Formula, Space group, Method, Energy above hull [meV/atom], Cohesive energy [eV/atom], States at Fermi level [per eV per atom], Unenhanced Sommerfeld coefficient [mJ/(mol K²)], Density [g/cm³], Formation energy with spin-orbit coupling [eV/atom]
Y2Pt4GeSi3, "P-4m2, tetragonal", r2SCAN, 8, 5.99, 0.43, 10.2, 10.6, -1.092